First-principles data

Formula	Symmetry	Method	Remark	Result	lab value
filled skutterudite LaRu4As12	-	r²SCAN	without LO-TO splitting	highest zone-center phonon 260 cm-1	-
monoclinic strontium copper manganese telluride (SrCuMnTe3)	P21/m, monoclinic	LDA	-	magnetic moment 0.69 μB/atom	-
tetragonal Pt4PdCu4 intermetallic	I4/mmm, tetragonal	r²SCAN	-	density of states within about 0.2 eV of the Fermi level 0.626 states/eV per atom	-
hexagonal calcium platinum indium germanide (Ca3PtIn3Ge2)	P-62m, hexagonal	r²SCAN	-	interband ε2 (3 eV) 13; interband ε2 (5 eV) 5.9	-
crystalline Zr3HfC4 on amorphous HfO2 with 4.5 O/nm² between them	-	r²SCAN with HSE06 band edges	a learned potential made the glass; doubtful	hole barrier 4.499 eV	-
tetragonal indium gallium aluminum phosphide (In2GaAlP4)	I-4, tetragonal	PBEsol+D3(BJ)	-	theoretical band gap 1.41 eV	Al0.25Ga0.25In0.5P (alloy, F-43m): band gap = 2.25 eV (disordered alloy, at direct-indirect crossover composition)
tetragonal Mn2Pd3 intermetallic	I4/mmm, tetragonal	r²SCAN	-	magnetisation μ0M in r2SCAN 0.00 T	-
tetragonal Ag2MgSiS4	I-42m, tetragonal	r²SCAN	-	refractive indices for light polarised (across c) 2.248; refractive indices for light polarised (along c) 2.393	-
ZnF2(100) [P42/mnm]/CuBS2(103) [I-42d] junction	-	r²SCAN+rVV10 with HSE06 band edges	-	valence offset (film less substrate) -4.19 eV; conduction offset (film less substrate) -0.77 eV	-
orthorhombic lanthanum chromium oxide (La2CrO5)	Pnma, orthorhombic	r²SCAN+U	-	energy above hull 41 meV/atom; density 5.63 g/cm³	-
rhombohedral SrMn(SO4)2	R-3, rhombohedral	r²SCAN+U	-	rms displacement at 298 K (O, c) 0.115 Å; rms displacement at 298 K (O, perpendicular to c) 0.104 Å	-
monoclinic barium strontium magnesium fluoride (Ba3SrMg4F16)	Cm, monoclinic	r²SCAN	-	mean Bader charge (Ba) 1.73 e; mean Bader charge (Sr) 1.75 e; mean Bader charge (Mg) 1.79 e; mean Bader charge (F) -0.88 e	-